DFT results

Crystal, Space group, Theory, Result
Hg3Zn3SeTe5, P3m1, WC, volume of the unit cell 359.3 Å³; number of formula units Z 1
Cu4Mg2SiGeSe8, "Amm2, No. 38", PET-OMAD-S+D3(BJ) (machine-learned potential), unit cell volume (32 atoms) 676.5 Å³
Si2GeC, Cm, PBEsol, unit cell volume (16 atoms) 239.1 Å³
NaIn, "Fd-3m, No. 227", r2SCAN, volume of the conventional unit cell (16 atoms) 394.1 Å³; volume per atom 24.63 Å³
MgPt2In, "P4/mmm, No. 123", r2SCAN, volume of the unit cell (4 atoms) 66.08 Å³; volume per atom 16.52 Å³
MgHgSn2Sb4, "I-4, No. 82", PET-OMAD-S (machine-learned potential), unit cell volume (48 atoms) 1643 Å³; volume per atom 34.24 Å³
Au10ZnAgSb2, I4/mmm, PBEsol, unit-cell volume 529.4 Å³; number of atoms in the cell 28
PtCoSi, "F-43m, No. 216", PBEsol, unit-cell volume 161.9 Å³; number of atoms in the cell 12
VCoSi, "Pnma, No. 62", PET-MAD-S 1.6 (machine-learned potential), cell volume 140.4 Å³; number of atoms in the cell 12
BaAsS3, P21/c, r2SCAN+rVV10, volume of the unit cell (20 atoms) 543.6 Å³
Pb2SnCdTe4, "R-3m, No. 166", PET-OMAD-S (machine-learned potential), unit-cell volume (hexagonal axes) 745.7 Å³; number of formula units Z 3; volume per atom 31.07 Å³
ZrTa, "P-3m1, No. 164", PBE+D3(BJ)-ATM+SOC, volume of the conventional unit cell (4 atoms) 80.01 Å³; volume per atom 20.00 Å³
KAgAl2S4, "Pbca, No. 61", r2SCAN+rVV10, unit-cell volume (64 atoms) 1414 Å³; volume per atom 22.09 Å³
zincblende magnesium oxide, -, rigid-ion Morse (force field), cell volume V (Z = 4) 97.00 Å³
GdPdBi, F-43m, vdW-DF3-opt2, volume of the conventional unit cell 303.2 Å³; number of atoms in the cell 12
WPt4, I4/m, PBEsol, unit-cell volume 150.1 Å³; number of atoms in the cell 10
Mg2Zn3Se4Te, "Imm2, No. 44", PBEsol, conventional cell volume 499.6 Å³; number of formula units Z 2
CaPtIn2, "Cmcm, No. 63", r2SCAN, volume of the unit cell 362.9 Å³; number of formula units Z 4; volume per atom 22.68 Å³
CsBH4, P4/nmm, r2SCAN, conventional cell volume 174.5 Å³; number of atoms in the cell 12
NaZn2AlSe4, "Aem2, No. 39", PET-OMAD-S (machine-learned potential), unit-cell volume (Z = 4) 779.6 Å³; volume per atom 24.36 Å³
BaZnSbH, "P3m1, No. 156", AM05, volume of the conventional unit cell 91.36 Å³; number of formula units Z 1
Ba4CaO5, "I4/mmm, No. 139", WC, volume of the unit cell 390.6 Å³; number of formula units Z 2
K8I7, "Fm-3m, No. 225", r2SCAN+rVV10, volume of the unit cell (Z = 4) 2740 Å³
C16 copper dialuminide, -, revTPSS, unit-cell volume (12 atoms) 173.0 Å³; volume per atom 14.42 Å³